Crystal  Space group  Functional  Result
Pb4HfGe5  I-4, no. 82  LAK  cell volume (Z = 2) 673.3 Å³
Al2Hg  Fm-3m, no. 225  HSE  cell volume 245.9 Å³; number of formula units Z 4
ZnIr5Ta4  P4/mmm, no. 123  GGA-PBEsol  cell volume 152.2 Å³; number of formula units Z 1
cubic SnTiO3  Pm-3m  GGA-PBEsol  cell volume 59.40 Å³; number of atoms in the cell 5; volume per atom 11.88 Å³
V2S3  R-3c, no. 167  r²SCAN  cell volume (hexagonal axes, Z = 6) 466.9 Å³
GaAl2Zn3Ir6  Cmmm, no. 65  r²SCAN  cell volume (24 atoms) 324.0 Å³
LaPbNaF6  P3, no. 143  r2SCAN+rVV10  cell volume 127.9 Å³; number of formula units Z 1
CoZrGe  Pnma, no. 62  r2SCAN+rVV10  cell volume (12 atoms) 182.5 Å³
AgCu4Zr  F-43m, no. 216  r2SCAN+rVV10  cell volume (Z = 4) 329.5 Å³
CuNaAs2Se4  Fmm2, no. 42  r²SCAN  cell volume (Z = 4) 722.2 Å³
B20-type MnGe  -  SevenNet-l3i5 (machine-learned potential)  cell volume (8 atoms) 107.7 Å³
NbKS2  P63/mmc, no. 194  r2SCANh  cell volume (8 atoms) 160.2 Å³; volume per atom 20.02 Å³
Nb4Hf  C2/m, no. 12  GGA-PBEsol  cell volume 182.0 Å³; number of atoms in the cell 10
Tl2AlIr3Mn3Ta3  Imm2, no. 44  SevenNet-0 (machine-learned potential)  cell volume 383.5 Å³; number of formula units Z 2; volume per atom 15.98 Å³
Ga7InSe6S2  P3m1, no. 156  rVV10  cell volume 406.3 Å³; number of formula units Z 1
wurtzite BAs  -  r2SCAN+rVV10  cell volume 54.54 Å³; number of formula units Z 2